Computed values

1. stannite silver zinc tin sulfide: r2SCAN meta-GGA isotropic average of the static dielectric tensor 9.8, mean energy ⟨ħω⟩ of the polar phonon modes 34 meV, mean phonon frequency 22 meV